Calculated properties

| Crystal | Space group | Theory | Remark | Result |
|---|---|---|---|---|
| WSTe | P$\bar{6}$m2 | PBE+D3(BJ) | - | cell volume (Z = 2) 123.2 Å³ |
| AgRhS$_2$ | R$\bar{3}$m | rev-vdW-DF2 | - | volume of the conventional unit cell (hexagonal axes) 231.4 Å³; number of atoms in the cell 12 |
| NiPS3 | C2/m | BLYP | it relaxed far from the starting structure | unit cell volume (20 atoms) 771.4 Å³ |
| MgSbAs | Pna21 | PET-OMat-S (machine-learned potential) | - | unit-cell volume 379.7 Å³; number of atoms in the cell 12; volume per atom 31.65 Å³ |